Simulation summary

Calculations on monoclinic Sc4Pt3Cu (Pm, No. 6) with DFT (r2SCAN) yield an average Bader volume per Sc atom of 11.0 Å³, an average Bader volume per Pt atom of 27.6 Å³ and an average Bader volume per Cu atom of 20.2 Å³.

Calculations on tetragonal NiAgZn6 (P4/mmm, No. 123) with DFT (r2SCAN) yield an average Bader volume per Ni atom of 13.2 Å³, an average Bader volume per Ag atom of 17.5 Å³ and an average Bader volume per Zn atom of 13.1 Å³.

Calculations on orthorhombic ScZr2FeCu2Al3 (Amm2, No. 38) with DFT (r2SCAN) yield an average Bader volume per Sc atom of 11.4 Å³, an average Bader volume per Zr atom of 15.5 Å³, an average Bader volume per Fe atom of 24.8 Å³, an average Bader volume per Cu atom of 22.9 Å³ and an average Bader volume per Al atom of 12.0 Å³.

Calculations on AgCuBr6 (P-1) with r2SCAN+rVV10 yield an average Bader volume per Ag atom of 19.1 Å³, an average Bader volume per Cu atom of 12.1 Å³ and an average Bader volume per Br atom of 34.4 Å³.

With DFT (r2SCAN), we obtain for monoclinic BaAg2MgF6 (P2_1/c, No. 14) an average Bader volume per Ag atom of 19.4 Å³, an average Bader volume per Ba atom of 24.0 Å³, an average Bader volume per Mg atom of 4.5 Å³ and an average Bader volume per F atom of 14.1 Å³.

Calculations on NbV2W3 (C2/m) with DFT (r2SCAN) yield an average Bader volume per Nb atom of 15.6 Å³, an average Bader volume per V atom of 11.9 Å³ and an average Bader volume per W atom of 17.5 Å³.

Calculations on tetragonal NbAu3 (P4/mmm, No. 123) with DFT (r2SCAN) yield an average Bader volume per Nb atom of 14.1 Å³ and an average Bader volume per Au atom of 18.6 Å³.

Calculations on tetragonal Y5Ir4In (P4/mmm, No. 123) with DFT (r2SCAN) yield an average Bader volume per Y atom of 14.5 Å³, an average Bader volume per Ir atom of 26.8 Å³ and an average Bader volume per In atom of 33.8 Å³.

Calculations on monoclinic La6Bi2SbTe3 (C2/m, No. 12) with r2SCAN+rVV10 yield an average Bader volume per La atom of 24.9 Å³, an average Bader volume per Bi atom of 45.9 Å³, an average Bader volume per Sb atom of 44.6 Å³ and an average Bader volume per Te atom of 44.0 Å³.

Calculations on orthorhombic Mg14NiCrO16 (Pmmm, No. 47) with r2SCAN+U yield an average Bader volume per Mg atom of 4.5 Å³, an average Bader volume per Ni atom of 8.6 Å³, an average Bader volume per Cr atom of 9.0 Å³ and an average Bader volume per O atom of 13.7 Å³.

Calculations on orthorhombic CaMgSi2 (Pnma, No. 62) with DFT (r2SCAN) yield an average Bader volume per Ca atom of 14.7 Å³, an average Bader volume per Mg atom of 6.9 Å³ and an average Bader volume per Si atom of 31.3 Å³.

With DFT (r2SCAN), we obtain for rhombohedral CaRh12B6 (R-3m, No. 166) an average Bader volume per Ca atom of 14.0 Å³, an average Bader volume per Rh atom of 14.9 Å³ and an average Bader volume per B atom of 7.5 Å³.

With DFT (r2SCAN), we obtain for minium (Pb3O4) an average Bader volume per Pb atom of 23.4 Å³ and an average Bader volume per O atom of 15.3 Å³.

Calculations on Sn5GeSe6 (C2/m) with r2SCAN+rVV10 yield an average Bader volume per Sn atom of 23.3 Å³, an average Bader volume per Ge atom of 19.3 Å³ and an average Bader volume per Se atom of 29.4 Å³.

With DFT (r2SCAN), we obtain for tetragonal YNbGe (P4/nmm, No. 129) an average Bader volume per Y atom of 17.4 Å³, an average Bader volume per Nb atom of 18.1 Å³ and an average Bader volume per Ge atom of 28.2 Å³.

Calculations on trigonal FrK2I3 (P-3m1, No. 164) with r2SCAN+rVV10 yield an average Bader volume per Fr atom of 46.7 Å³, an average Bader volume per K atom of 23.3 Å³ and an average Bader volume per I atom of 63.3 Å³.